formula & symmetry & system & theory & remark & surface energy σ [J m⁻²] \\
\hline
tetragonal HfZrFe$_4$Si$_2$ & P4/mmm, No. 123 & (101) surface plane, spin-restricted & GGA-PBEsol & may be polar & 3.1 \\
Au6Sn3Bi & Cmc21 & (100) surface, 9.3 Å film & HISS & doubtful: it includes the strain energy of another functional's geometry & 0.4 \\
tetragonal LaNiCuSi$_2$ & I$\bar{4}$m2, No. 119 & (100) surface plane, 6.1 Å slab & GGA-PBEsol & - & 1.6 \\
tetragonal Zr$_4$CN$_3$ & P4/mmm, No. 123 & (110) surface plane, 11.5 Å slab & PET-OMat-S (machine-learned potential) & - & 1.2 \\
cubic Ni$_2$In$_2$O$_7$ & Fd$\bar{3}$m, No. 227 & (211) surface plane, spin-restricted & r²SCAN & - & 1.9 \\
trigonal LuIrBr & P$\bar{3}$m1, No. 164 & (0001) surface plane & r²SCAN+rVV10 & - & 0.1 \\
trigonal CsKCd$_2$Sb$_2$ & P$\bar{3}$m1, No. 164 & (11$\bar{2}$0) surface plane, 7.2 Å slab & PET-MAD-S 1.6 (machine-learned potential) & - & 0.4 \\
monoclinic BiFeO & P2/c, No. 13 & (100) surface plane & r²SCAN+rVV10 & - & 0.5 \\
orthorhombic potassium pentafluoroantimonate(III) & Cmcm, No. 63 & (010) surface plane & r²SCAN & - & 0.1 \\
monoclinic TiGeTe$_6$ & C2/m, No. 12 & (201) surface plane & r²SCAN+rVV10 & - & 0.2 \\
hexagonal LaAl$_3$C$_3$ & P6$_3$/mmc, No. 194 & (20$\bar{2}$1) surface plane & r²SCAN+rVV10 & - & 1.7 \\
orthorhombic Sc$_2$Ga$_3$AlN$_6$ & Cmmm, No. 65 & (010) surface plane, 6.4 Å slab & HSE & - & 0.9 \\
HfTe3 & P21/m & (001) surface & r²SCAN+rVV10 & - & 0.2 \\
Cd4Se3S & Pmn21 & (210) surface & r²SCAN & - & 0.3 \\
monoclinic Mg$_3$Ni$_7$As$_4$ & C2/m, No. 12 & (112) surface plane, spin-restricted & r²SCAN & - & 1.1 \\
Ba15Cu32GeO32 & I-4m2 & (100) surface & r²SCAN & may be polar & 0.6 \\
orthorhombic IrAsTe & Pmn2$_1$, No. 31 & (100) surface plane, 5.9 Å slab & sX-LDA & doubtful: it includes the strain energy of another functional's geometry & 1.5 \\
needle-like strontium hafnium selenide & Pnma, No. 62 & (121) surface plane & r²SCAN+rVV10 & - & 0.7 \\
hexagonal BaGaAl & P$\bar{6}$m2, No. 187 & (11$\bar{2}$0) surface plane, 8.9 Å slab & vdW-DF-C09 & doubtful: it includes the strain energy of another functional's geometry & 1.0 \\
Fe3Co4 & I4/mmm & (107) surface & r²SCAN & - & 2.7 \\
orthorhombic Ca$_4$AgCuN$_2$ & Amm2, No. 38 & (010) surface plane, 5.3 Å slab & GGA-PBEsol & - & 1.2 \\
Cr3Si-type Nb$_3$Si & - & (111) surface plane & r²SCAN & - & 2.2 \\
Cs2NH5 & Cm & (010) surface, 8.8 Å film & BLYP+D3(BJ) & - & 0.2 \\
sulvanite Cu$_3$VS$_4$ & - & (111) surface plane & r²SCAN & may be polar & 0.7 \\